Sc8LiMg3 (Cm) | DFT (r2SCAN) | enthalpy of formation: 0.01 eV/atom
double perovskite Sr2CaIrO6 | DFT (r2SCAN) | average spin moment ms per Ir site including the moments it induces: 2.86 Bohr magnetons
LiTlPuCl5 (C2/c) | hybrid DFT (HSE06) | calculated band gap: 3.51 eV
Y2In5Sn (Pbam) | DFT (r2SCAN) | ⟨V_Bader⟩(Y): 17.3 Å³ | ⟨V_Bader⟩(In): 26.9 Å³ | ⟨V_Bader⟩(Sn): 29.9 Å³
NiOF3 (P-1) | r2SCAN+U+rVV10 | stiffness matrix element C44: 19.9 GPa | stiffness matrix element C55: 16.8 GPa | stiffness matrix element C66: 16.1 GPa | stiffness matrix element C14: 3.0 GPa | stiffness matrix element C15: 3.2 GPa | stiffness matrix element C16: 10.7 GPa
RbBiCr4O14 (P21/c), N on O's site, site 4e at 0.31 0.1 0.8 | hybrid DFT (HSE06) (remark: further charges may be stable) | (2+/3+) CTL above the VBM: 1.52 eV | (2+/3+) CTL below the CBM: 1.91 eV | (+/2+) CTL above the VBM: 1.63 eV | (+/2+) CTL below the CBM: 1.79 eV | (0/+) CTL above the VBM: 1.80 eV | donor ionization energy (0/+): 1.63 eV
KLi2AcAs2 (P-3m1) | r2SCAN+rVV10 | enthalpy of formation: -1.07 eV/atom
Ti2GaAl5 (Pbam) | DFT (r2SCAN) | Ga quadrupolar coupling constant CQ (absolute value): 20.5 MHz | highest zero-field quadrupole resonance frequency of the Ga nuclei: 10.3 MHz